DFT results

At the r2SCAN+rVV10 level, a (100) slab of orthorhombic Ti₃SnO₈ [No. 65] shows a surface energy per unit area of 0.93 J/m^2.
At the DFT (r2SCAN) level, monoclinic Pt₆SbS₁₁ [No. 10] shows a theoretical band gap Eg of 0.56 eV.
At the hybrid DFT (HSE06) level, orthorhombic KTb₂CuS₄ [No. 63] (remark: 4f levels left out) shows a theoretical band gap Eg of 1.88 eV.
At the r2SCAN+rVV10 level, orthorhombic CdZnO₂ [No. 33] shows an E_form of -1.43 eV atom⁻¹.